Calculated properties

Compound	Space group	Case	Functional	Result
Ba<sub>2</sub>OS	Pmn2<sub>1</sub>	-	r²SCAN+rVV10	average on-site force constant of Ba 85 N/m; average on-site force constant of O 56 N/m; average on-site force constant of S 73 N/m
calcium tantalum niobium nitride Ca<sub>3</sub>TaNb<sub>2</sub>N<sub>6</sub>	C2/m	-	r2SCAN	Bader partial charge averaged over Ca sites 1.38 e; Bader partial charge averaged over Ta sites 2.39 e; Bader partial charge averaged over Nb sites 2.11 e; Bader partial charge averaged over N sites -1.79 e
Ta4Nb4V	I4/mmm	-	r2SCAN	minimum tantalum–vanadium bond distance d<sub>min</sub> 2.80 Å; minimum tantalum–niobium bond distance d<sub>min</sub> 2.83 Å
gallium aluminum phosphide GaAl<sub>2</sub>P<sub>3</sub>	P3m1	-2.4% uniaxial strain along [0001]	DD-r²SCANH	computed minimum direct band gap 2.846 eV